Cs2Rb3TlCl6 (C2/m); r2SCAN+rVV10; me* along b 0.50 mₑ; me* along c 0.77 mₑ; effective electron mass along a* 3.2 mₑ
PdPt₂Sb₂ (R-3m, #166), +2% uniaxial strain along [11-20], other dimensions held; WC; DOS within ~0.2 eV of EF 0.382 states/eV per atom
Sr₅Cr₃O₁₂Cl (P6₃, #173); r2SCAN+U; Vzz at the Cr nucleus -7.98 ×10²¹ V/m²; Cr quadrupolar asymmetry parameter ηQ 0.96; absolute value of eQV_zz/h at the chromium nucleus 28.9 MHz; maximum chromium nuclear quadrupole resonance (NQR) frequency 16.5 MHz; Vzz at the Cl nucleus 2.75 ×10²¹ V/m²; Cl quadrupolar asymmetry parameter ηQ 0.00
MnSc₂TiO₆ (P2₁/c, #14); r2SCAN+U; shear elastic modulus 76.2 GPa; elastic modulus (E) 190 GPa; Poisson's ratio 0.25; volumetric mass density 4.42 g/cm^3; hydrostatic bulk modulus 114 GPa; universal elastic anisotropy index 0.74
YAc(AsO₄)₂ (I-4, #82); r2SCAN; formation energy relative to the convex hull 56 meV/atom; crystal binding energy relative to isolated atoms 5.59 eV per atom; volumetric mass density 6.32 g/cm^3; E_form (SOC) -2.577 eV per atom
C₁₂H₈CdN₈ (C2/c, #15); r2SCAN+rVV10; Pugh's ratio B/G 2.31; longitudinal speed of sound 3.57 km s⁻¹; transverse sound velocity 1.87 km s⁻¹; mean sound speed 2.09 km s⁻¹; Debye temperature 285 K; minimal lattice thermal conductivity (k_min) 0.85 W/mK
Ba₂SnO₄(001) on a MoSe₂(0001) substrate; r2SCAN+rVV10; ideal work of separation (W_sep) 0.415 J m⁻²; shortest film–substrate distance 3.43 Å; interface dipole -0.641 eV
InAl3P3Sb (Pmm2); LAK; mh* (harmonic average over directions) 0.318 mₑ